{"formula": "NiCu3Al4", "sg": "P4/mmm", "xc": "PBEsol", "remark": "without LO-TO splitting", "highest Γ-point phonon frequency [1/cm]": 366}
{"formula": "SrZnHf2N4", "sg": "Cmcm", "xc": "r2SCAN", "remark": "without LO-TO splitting", "highest Γ-point phonon frequency [1/cm]": 770}